Calculated properties

Compound	Space group	System	Theory	Result
orthorhombic La-Hf-Zr-Pt compound La₂HfZrPt₂	#72	-	r²SCAN	unscreened Drude plasma energy 4.10 eV; smallest principal Drude plasma energy ħω_p 3.91 eV; energy of the lowest plasmon mode 12.64 eV; αs (opaque sample) 47 %; luminous transmittance T_lum for a 10 nm thin film 26 %; spectral extent of optical hyperbolicity 0.00 eV
Ni2Al5	C2/c	-	r²SCAN	elastic constant C46 14.4 GPa
tetragonal Zr-Ta-Ru compound ZrTaRu₂	#123	-1.2% [100] uniaxial strain	SCAN+rVV10	V/N 16.3 A^3/atom
Mg3ZnO4	C2/m	+1.6% biaxial strain in the (010) plane, other dimensions held	GGA-PBEsol	E_strain 5.257 meV/atom; mean in-plane normal stress in the tension-positive convention 6.073 GPa
orthorhombic RaAg₂SnSe₄ (radium silver tin selenide)	#23	-	HSE	formation energy per atom -0.85 eV atom⁻¹
tetragonal Ni-Au-Al compound NiAuAl₂	#123	-	r²SCAN	principal EFG component Vzz at the Ni site 0.49 ×10²¹ V/m²; (Vxx − Vyy)/Vzz at the Ni site 0.00; magnitude of e²qQ/h at the Ni site 1.90 MHz; highest ν_NQR(Ni) 0.951 MHz; principal EFG component Vzz at the Al site 0.47 ×10²¹ V/m²; (Vxx − Vyy)/Vzz at the Al site 0.00
P63/mmc InGaO3(10-12) on P21/c Ba3As14(001)	-	-	r²SCAN+rVV10	interfacial work of separation 0.72 J/m²; smallest cross-interface atomic separation 1.82 Å; interfacial dipole shift 0.27 eV
monoclinic LuGeO₃Cl	#12	-	r²SCAN	Ge 4p electron count per atom (filled states) 0.9; centre of gravity of the occupied Ge 4p states with respect to the top of the valence band -4.12 eV; O 2p electron count per atom (filled states) 5.0; centre of gravity of the occupied O 2p states with respect to the top of the valence band -2.13 eV; Cl 3p electron count per atom (filled states) 5.4; centre of gravity of the occupied Cl 3p states with respect to the top of the valence band -1.96 eV